DFT results

1. MoPt2-type CrNi2: DFT-LDA DOS within ~0.2 eV of EF 0.907 states/eV per atom, Fermi velocity averaged over the Fermi surface 2.912 10⁵ m/s
2. ZnB2O4 (space group C2/c): r2SCAN meta-GGA avg. on-site spring constant k of Zn 146 N/m, avg. on-site spring constant k of B 505 N/m, avg. on-site spring constant k of O 386 N/m
3. Nd3AgSiSe7 (space group P6_3): r²SCAN+rVV10 shear modulus μ 32.4 GPa, elastic modulus (E) 83.1 GPa, lateral contraction ratio ν 0.28, ρ_calc 6.28 g/cm^3, K 63.4 GPa, universal anisotropic index 0.02
4. VH2 (space group I4/mmm): r2SCAN meta-GGA nearest-neighbour bond length d(V–H) 1.86 Å
5. ZnGaAlTe3Se (space group P1), free holes: r²SCAN+SOC thermoelectric power at 900 K and a carrier density of 1e+18 cm⁻³ 653 uV/K, thermoelectric power at 900 K and a carrier density of 1e+19 cm⁻³ 456 uV/K, thermoelectric power at 900 K and a carrier density of 1e+20 cm⁻³ 271 uV/K, thermoelectric power at 900 K and a carrier density of 1e+21 cm⁻³ 123 uV/K
6. Ta3O8 (space group Pmma): r2SCAN meta-GGA magnetic moment per atom 0.09 μ_B/atom
7. Co2NiIn3 (space group I4/mmm), I4/mmm-type order, 67% pairs of dissimilar atoms: r2SCAN meta-GGA magnetic moment per atom 0.36 μ_B/atom
8. KFe(SO4)2 (space group C2/m): r²SCAN+U and HSE06 frequency ω of the strongest infrared-active mode 1009 1/cm, absolute infrared intensity of the most intense band 3086 km/mol, total infrared intensity 9942 km/mol, max. polar LO freq. 1286 1/cm
9. Sr3Ca5Mn7FeO24 (space group Cm): r²SCAN+U local magnetic moment on Fe 3.41 μ_B
10. C26H26S2 (space group P-1), under 1 GPa: DFT-LDA (remark: doubtful) average electron effective mass 2.84 m_e
11. KNaZn3O4 (space group Cm): AFQMC on cohesion (against r²SCAN) change in cohesive energy on going from DFT to auxiliary-field QMC -0.02 eV per atom
12. ZrTiV3Fe (space group R3m): r2SCAN meta-GGA mean atomic volume 14.9 Å³/atom
13. ScHfNb2C4 (space group R3m): r2SCAN meta-GGA stiffness coefficient c11 513 GPa, stiffness coefficient c12 124 GPa, stiffness coefficient c13 128 GPa, stiffness coefficient c33 480 GPa, stiffness coefficient c44 190 GPa, stiffness coefficient c14 -14.0 GPa
14. rorisite (CaClF): r2SCAN meta-GGA one-dimensional rms displacement of Ca atoms at 298 K 0.096 Å, one-dimensional rms displacement of Cl atoms at 298 K 0.107 Å, one-dimensional rms displacement of F atoms at 298 K 0.098 Å
15. YB (space group P4/mmm): r2SCAN meta-GGA bulk elastic modulus 72 GPa
16. Cs4Ge(P2Se6)2 (space group Pca2_1): BLYP (remark: it relaxed far from the starting structure) formation energy per atom -0.58 eV per atom
17. NiGaGe2O6 (space group R3): CHGNet 0.3.0 (machine-learned potential) (remark: without LO-TO splitting) highest phonon wavenumber at q = 0 (without LO–TO splitting) 578 1/cm
18. RhIr2Cu (space group C2/m): r2SCAN meta-GGA ⟨q_Bader⟩(Rh) 0.06 e, ⟨q_Bader⟩(Ir) -0.19 e, ⟨q_Bader⟩(Cu) 0.32 e
19. As2Se3 (space group P-1): r²SCAN+SOC 900 K thermoelectric power (TEP) without doping -157 uV/K
20. sodalite-type Cd4Al6O12S, neutral vacant O site (Va_O), 46-atom simulation cell: evGW@r²SCAN calculated largest spacing between adjacent energy levels near the Fermi level 4.590 eV, calculated ε(lowest unoccupied) − ε(highest occupied) 4.590 eV
21. Nd2O2Te (space group I4/mmm): r2SCAN meta-GGA energy offset between the first and second valence bands 0.91 eV
22. GeS (space group P63mc), at 600 K: r²SCAN+rVV10 median velocity of phonons carrying heat along the best-conducting direction 2.0 km/s, median relaxation time of heat-carrying phonons along the highest-κ direction 2.2 ps
23. SrEuZn2O2S2 (space group P3m1): r2SCAN meta-GGA Vzz at the Sr nucleus 9.35 ×10²¹ V/m², ηQ(Sr) 0.00, absolute value of eQV_zz/h at the strontium nucleus 69.0 MHz, Sr NQR frequency ν_NQR (highest line) 11.5 MHz, Vzz at the Eu nucleus 19.1 ×10²¹ V/m², ηQ(Eu) 0.00
24. CrSnS2 (space group Cm): r²SCAN+rVV10 electronic density of states N(EF) with SO coupling 0.26 per eV per atom